Simulation summary

According to r²SCAN+rVV10, CoPt2Te4 (space group P3m1) (no spin) has a density ρ of 9.94 g/cm3, a cohesive energy of 4.15 eV/atom and a total DOS at the Fermi energy of 0.768 per eV per atom.

At the r²SCAN+rVV10 level, the P-4m2 InGaAs2(100) [zincblende (110)]/Fm-3m GeTe(110) interface shows a work of separation (WoS) of 0.82 J m-2, a shortest distance across the interface of 2.67 Å and an interface dipole potential step ΔV of 0.00 eV.